## Sc$_2$Rh$_5$Ge (Pbam, orthorhombic)
r²SCAN results
volume of the conventional unit cell (16 atoms): 236.5 Å³

## C16F8I2 (P21/c)
PET-MAD-S 1.6+D3(BJ) (machine-learned potential) results
unit cell volume: 785.3 Å³
number of atoms in the cell: 52

## Co2PtNi3 (P3m1)
PBEsol results
unit-cell volume (Z = 1): 68.74 Å³
volume per atom: 11.46 Å³

## PtNi$_4$ (C2/m, monoclinic)
MACE-MPA-0 (machine-learned potential) results
volume of the unit cell (Z = 2): 120.1 Å³
volume per atom: 12.01 Å³

## TaWS$_2$Se$_2$ (P3m1, trigonal)
PBE+D3(BJ) results
volume of the conventional unit cell (Z = 2): 231.7 Å³

## LuH$_2$Se$_2$Cl (P2$_1$/m, monoclinic)
MACE-MPA-0 (machine-learned potential) results
cell volume: 244.1 Å³
number of formula units Z: 2

## MgGa$_3$ (Pmm2, orthorhombic)
r²SCAN results
volume of the unit cell: 73.20 Å³
number of atoms in the cell: 4

## Mg$_2$In$_3$As$_3$ (P4mm, tetragonal)
MACE-MPA-0 (machine-learned potential) results
volume of the conventional unit cell: 182.7 Å³
number of atoms in the cell: 8
volume per atom: 22.84 Å³

## CdHg$_2$Zn$_3$Se$_6$ (Cm, monoclinic)
PBEsol results
volume of the conventional unit cell (Z = 2): 610.7 Å³

## MnAlSi (I4/mmm)
HSE06 results
cell volume V (Z = 4): 158.6 Å³
volume per atom: 13.21 Å³

## lanthanum orthotantalate (C2/c, monoclinic)
MACE-MPA-0+D3(BJ) (machine-learned potential) results
conventional cell volume (24 atoms): 330.6 Å³
volume per atom: 13.78 Å³

## Cd3AsClI2 (Pm)
r²SCAN results
unit cell volume (7 atoms): 248.5 Å³

## AuCu3-type YIn$_3$ (Pm-3m, cubic)
PBEsol results
volume of the conventional unit cell (4 atoms): 94.41 Å³

## trinickel carbide (R-3c, rhombohedral)
HSE06 results
unit cell volume (hexagonal axes): 228.8 Å³
number of formula units Z: 6
volume per atom: 9.532 Å³

## C$_6$H$_6$N$_2$O$_4$S (Cc, monoclinic)
r²SCAN+D3(BJ) results
unit-cell volume: 757.9 Å³
number of formula units Z: 4

## Zr2Ge2SbTe (P21/m)
r²SCAN results
unit cell volume (Z = 2): 257.9 Å³

## Y2O2(SO4) (C2/c)
r²SCAN+rVV10 results
unit cell volume: 419.0 Å³
number of formula units Z: 4

## Sm$_2$ReO$_5$ (P4/n, tetragonal)
r²SCAN results
conventional cell volume (32 atoms): 429.1 Å³

## PbSb2O6-type strontium metaantimonate (P-31m, trigonal)
PBE results
unit cell volume (9 atoms): 140.7 Å³

## niobium monophosphide (Fm-3m, cubic)
SevenNet-l3i5 (machine-learned potential) results
unit cell volume: 131.1 Å³
number of atoms in the cell: 8

## LaYMn2Al6 (Fm-3m)
r²SCAN results
unit cell volume (Z = 4): 759.2 Å³
volume per atom: 18.98 Å³

## LaYAl$_2$O$_6$ (Imm2, orthorhombic)
r²SCAN results
volume of the conventional unit cell (Z = 2): 211.1 Å³

## Sm$_3$Au$_3$Sb$_4$ (I-43d, cubic)
r²SCANh results
cell volume V (40 atoms): 994.4 Å³
volume per atom: 24.86 Å³

## β-NiZn (Pm-3m, cubic)
PBEsol results
unit-cell volume (2 atoms): 22.98 Å³

## ZrV$_2$Se$_4$Te$_2$ (P3m1, trigonal)
r²SCAN+rVV10 results
unit-cell volume (Z = 1): 215.5 Å³

## LiCo$_2$InS$_4$ (P-3m1, trigonal)
r²SCAN+rVV10 results
conventional cell volume: 147.0 Å³
number of atoms in the cell: 8

## BaAuGa2Ge (I4mm)
r²SCAN results
unit-cell volume (10 atoms): 226.8 Å³

## Cs$_2$CdTiO$_4$ (I-4, tetragonal)
AM05 results
cell volume: 323.5 Å³
number of atoms in the cell: 16
volume per atom: 20.22 Å³

## STe$_2$ (Fmmm, orthorhombic)
LDA results
volume of the conventional unit cell (Z = 4): 340.3 Å³

## CaGeCl4 (C2/m)
rVV10 results
conventional cell volume: 320.2 Å³
number of formula units Z: 2
volume per atom: 26.68 Å³

## SrBe$_2$P$_2$ (I4/mmm, tetragonal)
HSEsol results
unit cell volume: 163.7 Å³
number of atoms in the cell: 10

## Zr$_{10}$ON$_{10}$ (R3m, rhombohedral)
r²SCAN results
unit-cell volume (hexagonal axes): 762.3 Å³
number of formula units Z: 3